* amorphous LaO (atomic ratio La:O = 40:60), substitutional yttrium impurity at the lanthanum site, average over sites: HSE (remark: this method failed its lab check; a learned potential made the glass) (1+/0) level relative to the valence band maximum 0.65 eV, (1+/0) level's depth below the conduction band minimum 4.11 eV
* orthorhombic RaAgAmSe3 in Cmcm: r2SCAN+rVV10 silver electric field gradient (Vzz) -2.52 ×10²¹ V/m², asymmetry parameter of the electric field gradient at Ag 0.61, radium electric field gradient (Vzz) 2.21 ×10²¹ V/m², asymmetry parameter of the electric field gradient at Ra 0.47
* rhombohedral RhSb3S8 in R-3m: r2SCAN+rVV10 single-axis rms displacement u_rms (Rh, 0 K) 0.035 Å, single-axis rms displacement u_rms (Sb, 0 K) 0.039 Å, single-axis rms displacement u_rms (S, 0 K) 0.054 Å
* orthorhombic Ag3RhF8 in C222: r²SCAN normalized volume derivative of the magnetic moment, (V/M)(dM/dV) 0.73, inverse volume compressibility 27.2 GPa
* Ca2Zn2Sn3 in Cmcm: r²SCAN N(EF) with SOC 0.26 per eV per atom
* Ra3CoTa2O9 in P-3m1: r2SCAN+U distance to the convex hull 0.0 meV/atom, ρ 9.62 g/cm³, ΔHf (incl. SOC) -3.050 eV atom⁻¹
* tetragonal PdScTeO6 in P42nm: r²SCAN mean Bader charge on palladium atoms 1.38 e, mean Bader charge on scandium atoms 2.15 e, mean Bader charge on tellurium atoms 3.41 e, mean Bader charge on oxygen atoms -1.16 e
* Y2ScCSb in P4/mmm: r²SCAN interband imaginary permittivity ε″ at 0.5 eV 15, interband imaginary permittivity ε″ at 0.75 eV 14, interband imaginary permittivity ε″ at 1 eV 23, interband imaginary permittivity ε″ at 1.25 eV 14, interband imaginary permittivity ε″ at 1.5 eV 15, interband imaginary permittivity ε″ at 2 eV 7.8
* monoclinic Ba2YZrO6 in C2/m, ε_biax = +2.4% in the (001) plane: GGA-PBEsol lowest zone-center optical phonon frequency (negative if imaginary) 29.65 cm^-1
* monoclinic MgZn2Se3 in Cc: r²SCAN formation energy from the elements -1.0 eV atom⁻¹
* H5As3O10 in P-1, electrons: r2SCAN + SOC peak τ-scaled power factor σS²/τ at 300 K 3.0 ×10¹⁰ W/(m K² s), peak τ-scaled power factor σS²/τ at 600 K 8.2 ×10¹⁰ W/(m K² s), peak τ-scaled power factor σS²/τ at 900 K 14 ×10¹⁰ W/(m K² s)
* rhombohedral La2SbS in R-3m: r2SCAN+rVV10 Drude plasma frequency 3.51 eV, rms Fermi velocity ⟨v_F²⟩^(1/2) 5.53 ×10⁵ m/s, λ × ρ0 22.7 ×10⁻¹⁶ Ω m², minimum unscreened plasma frequency 3.38 eV, maximum plasma frequency 3.76 eV, product of resistivity and electron mean free path along the most favourable axis 19.6 ×10⁻¹⁶ Ω m²